First-principles data

According to HSE06+D3, trigonal Ge3Se2Te (#156) has a magnetic moment of 0.00 μB/atom.
At the DFT-PBEsol level, FeB-type HfSi (#62) shows a magnetic moment of 0.00 μB/atom.
At the DFT (LDA) level, MnFe3PdPt5 (Pmm2) (on the lattice of MnFe3PdNi5) (remark: doubtful) shows a magnetic moment of 0.42 μB/atom.
At the hybrid DFT (HSE06) level, trigonal Ca3Sb2 (#164) shows a magnetic moment of 0.00 μB/atom.
According to HISS, FePt2Pd (Pmmm) has a magnetic moment of 1.15 μB/atom.
At the DFT (r2SCAN) level, tetragonal Ge2Pt2Sr (#139) shows a magnetic moment of 0.00 μB/atom.
According to r2SCANh, triclinic Al8As8Ga8NP7 (#1) has a magnetic moment of 0.00 μB/atom.
According to DFT-PBEsol, HfFe3PtNi (Pmm2) (at 2.5 GPa) has a magnetic moment of 1.23 μB/atom.